Calculated properties

Al7O9 (C2/m, No. 12)
functional: DFT-r2SCAN
magnetic moment: 0.00 μB per formula unit

A15 Ti3Ir (Pm-3n)
functional: revPBE+D3
total spin moment per formula unit: 0.00 μB

AcIr2 (Fd-3m, No. 227)
functional: DFT-r2SCAN
total magnetic moment: 0.00 μB per formula unit

Rb2ScPaSe4 (P2/m)
functional: r²SCAN+rVV10
net magnetic moment: 0.00 μB/formula unit

rhombohedral NiS
functional: r²SCAN+rVV10
remark: the magnetic order is undecided
total magnetization per formula unit: 0.00 Bohr magnetons

Na3WO4Br (P4/nmm, No. 129)
functional: DFT-r2SCAN
net moment: 0.00 μB/formula unit

Ce8Sb2S15 (I41cd, No. 110)
functional: DFT-PBEsol
net moment per formula unit: 7.99 μB

Sr2FeZnO6 (Fm-3m)
functional: DFT-PBEsol
magnetic moment: 4.00 μB per formula unit

BeSiS3 (P-42m)
functional: DFT-r2SCAN
total magnetic moment per formula unit: 0.00 μB

FeGe2 (I4/mcm, No. 140)
functional: rVV10
remark: in its own antiferromagnetic order
total magnetic moment: 0.00 μB/formula unit

Cs3CaSn2Br9 (Pnma, No. 62)
functional: r²SCAN+rVV10
total magnetic moment: 0.00 μB per formula unit

Fe3CoPd4 (P4/mmm)
functional: DFT-PBEsol
remark: another spin order may be lower
net moment per formula unit: 11.91 μB

Sr4MgSiTe2Se (P63/mmc, No. 194)
functional: DFT-r2SCAN
magnetic moment per formula unit: 0.00 μB

Ta2Au (Fmmm, No. 69)
functional: DFT-r2SCAN
magnetic moment: 0.00 μB/formula unit

SrI2 (Pbca, No. 61)
functional: DFT-r2SCAN
net moment per formula unit: 0.00 μB

Tl3CS3Cl (R3m, No. 160)
functional: r²SCAN+rVV10
net magnetic moment: 0.00 μB per formula unit